DFT results

Task: estimate the DFT-r2SCAN result for Li23PdTe12 [P-4m2].
Answer: cell volume V (36 atoms) 820.8 Å³

Task: estimate the DFT-r2SCAN result for anti-Ruddlesden–Popper Ba4As2O [#139].
Answer: cell volume V (Z = 2) 462.1 Å³

Task: estimate the r2SCAN+rVV10 result for Sn3Se3S [#11].
Answer: cell volume V (Z = 2) 366.7 Å³

Task: estimate the MACE-MPA-0 (machine-learned potential) result for Mg6In2O (magnesium indium oxide) [#123].
Answer: cell volume V (Z = 1) 175.3 Å³

Q: What does DFT-r2SCAN give for NbOF2 [#123]?
A: The cell volume V (4 atoms) is 64.03 Å³.

Q: What does DFT-PBEsol give for Zn3Cd5Se6Te2 [#160]?
A: The cell volume V (hexagonal axes) is 1310 Å³ and the number of formula units Z is 3.

Task: estimate the r2SCAN+rVV10 result for thallium(I) telluride [#225].
Answer: cell volume V 467.3 Å³ and number of formula units Z 4

Q: What does DFT-r2SCAN give for Er2SiO4S [#64]?
A: The cell volume V is 886.4 Å³ and the number of atoms in the cell is 64.

Task: estimate the PET-OMat-S (machine-learned potential) result for NaK2IBr2 [#71].
Answer: cell volume V 441.0 Å³ and number of formula units Z 2

Task: estimate the PET-MAD-S 1.6+D3(BJ) (machine-learned potential) result for GaAl3TeSe2S [#6].
Answer: cell volume V (8 atoms) 205.1 Å³ and volume per atom 25.63 Å³

Q: What does DFT-PBEsol give for NiCu2Si [I-4m2]?
A: The cell volume V is 88.50 Å³ and the number of atoms in the cell is 8.

Q: What does PET-MAD-S 1.6+D3(BJ) (machine-learned potential) give for Ca2ScVO6 [I4/m]?
A: The cell volume V is 226.5 Å³ and the number of formula units Z is 2.

Task: estimate the DFT-HSE06 result for intermetallic NiGa3 [#136].
Answer: cell volume V 254.9 Å³ and number of atoms in the cell 16

Q: What does DFT-PBE give for vanadium dioxide [#62]?
A: The cell volume V (12 atoms) is 158.3 Å³ and the volume per atom is 13.19 Å³.

Task: estimate the DFT-HSE06 result for BiNaSTe [#160].
Answer: cell volume V (hexagonal axes) 337.8 Å³ and number of formula units Z 3

Q: What does HISS give for In4Sb3P [#8]?
A: The cell volume V is 509.6 Å³ and the number of atoms in the cell is 16.

Task: estimate the LAK result for Ga3Al2P4Sb [R3m].
Answer: cell volume V (hexagonal axes) 678.3 Å³ and number of formula units Z 3

Q: What does r2SCAN+SOC give for CaPdGa2Si (calcium palladium gallium silicide) [#5]?
A: The cell volume V (10 atoms) is 181.8 Å³.

Task: estimate the PET-MAD-S 1.6+D3(BJ) (machine-learned potential) result for GaInSSe2 [#9].
Answer: cell volume V (Z = 4) 591.2 Å³ and volume per atom 29.56 Å³

Task: estimate the r2SCAN+rVV10 result for TcClF3 [#113].
Answer: cell volume V (Z = 4) 310.4 Å³ and volume per atom 15.52 Å³

Task: estimate the DFT-r2SCAN result for Sc2Ni2Si (scandium nickel silicide) [#71].
Answer: cell volume V (Z = 2) 152.5 Å³ and volume per atom 15.25 Å³

Task: estimate the MACE-MPA-0 (machine-learned potential) result for Ga2AlInP4 (gallium aluminum indium phosphide) [#38].
Answer: cell volume V 357.1 Å³ and number of atoms in the cell 16

Q: What does PET-OMAD-S (machine-learned potential) give for Al3PAs2 [#156]?
A: The cell volume V is 132.3 Å³ and the number of atoms in the cell is 6.

Task: estimate the DFT-r2SCAN result for KSeO4 [#2].
Answer: cell volume V (Z = 2) 204.3 Å³ and volume per atom 17.02 Å³